[DFT-r2SCAN] orthorhombic Pt2V3Nb3 in Pmm2: mean Bader atomic volume of niobium = 14.7 Å^3, mean Bader atomic volume of vanadium = 11.8 Å^3, mean Bader atomic volume of platinum = 23.4 Å^3
[DFT-r2SCAN] trigonal MgLiNaO2 in P3m1: mean Bader atomic volume of sodium = 8.2 Å^3, mean Bader atomic volume of lithium = 2.9 Å^3, mean Bader atomic volume of magnesium = 5.1 Å^3, mean Bader atomic volume of oxygen = 19.0 Å^3
[DFT-r2SCAN] CrB-type NiB: mean Bader atomic volume of nickel = 8.9 Å^3, mean Bader atomic volume of boron = 6.9 Å^3
[r²SCAN+rVV10] trigonal Cu3CsS2 in P-3m1: mean Bader atomic volume of cesium = 38.2 Å^3, mean Bader atomic volume of copper = 19.5 Å^3, mean Bader atomic volume of sulfur = 30.2 Å^3
[DFT-r2SCAN] orthorhombic Ru4Ti3Ge in Pmmm: mean Bader atomic volume of titanium = 8.9 Å^3, mean Bader atomic volume of ruthenium = 18.3 Å^3, mean Bader atomic volume of germanium = 13.3 Å^3
[DFT-r2SCAN] Zr2Ni4Al3 in Cmce: mean Bader atomic volume of zirconium = 14.2 Å^3, mean Bader atomic volume of nickel = 19.4 Å^3, mean Bader atomic volume of aluminum = 7.7 Å^3
[DFT-r2SCAN] C15 Laves phase Pt2Ba: mean Bader atomic volume of barium = 21.6 Å^3, mean Bader atomic volume of platinum = 21.1 Å^3
[DFT-r2SCAN] orthorhombic Sn5Rh6Ca3 in Pmmn: mean Bader atomic volume of calcium = 13.7 Å^3, mean Bader atomic volume of rhodium = 22.3 Å^3, mean Bader atomic volume of tin = 22.9 Å^3
[DFT-r2SCAN] tetragonal Al4Ag4Mg5 in I4/m: mean Bader atomic volume of magnesium = 7.6 Å^3, mean Bader atomic volume of silver = 36.2 Å^3, mean Bader atomic volume of aluminum = 15.5 Å^3
[DFT-r2SCAN] monoclinic In5Pd11 in P2/m: mean Bader atomic volume of palladium = 16.9 Å^3, mean Bader atomic volume of indium = 15.1 Å^3
[r²SCAN+U] trigonal PuRhMgO6 in P-31c: mean Bader atomic volume of magnesium = 4.8 Å^3, mean Bader atomic volume of rhodium = 11.1 Å^3, mean Bader atomic volume of plutonium = 13.1 Å^3, mean Bader atomic volume of oxygen = 12.6 Å^3
[r²SCAN+U] FeV2O6 in P42nm: mean Bader atomic volume of iron = 7.4 Å^3, mean Bader atomic volume of vanadium = 6.5 Å^3, mean Bader atomic volume of oxygen = 11.5 Å^3